Computed values

Crystal  Symmetry  Functional  Result
Mg3ZnO4  Pm  DFT-PBEsol  unit-cell volume 94.84 Å³; number of formula units Z 1
zinc-blende SnC  F-43m  PBE+rVV10L  unit-cell volume 131.4 Å³; number of atoms in the cell 8
CsIrS2  P-3m1  DFT-PBE  unit-cell volume (Z = 1) 92.52 Å³
YLuAl2O6  I-42m  DFT-PBE  unit-cell volume 202.6 Å³; number of atoms in the cell 20; volume per atom 10.13 Å³
Hf2Ge2Te5Se  P3m1  r²SCAN+rVV10  unit-cell volume 291.3 Å³; number of formula units Z 1
TaVSi2  R-3m  PET-MAD-S 1.6 (machine-learned potential)  unit-cell volume (hexagonal axes) 186.5 Å³; number of formula units Z 3; volume per atom 15.54 Å³
(C2H8N)2(Br2)Cl2  C2/m  r²SCAN+rVV10  unit-cell volume (52 atoms) 566.3 Å³
Ti6IrSn  Pm-3  DFT-r2SCAN  unit-cell volume (Z = 1) 133.1 Å³